Simulation summary

Crystal & Space group & Method & Permittivity at 633 nm (ε1) & Permittivity at 633 nm (ε2) \\
\hline
Au2ZrMg & No. 123 & r2SCAN & -4.5 & 11 \\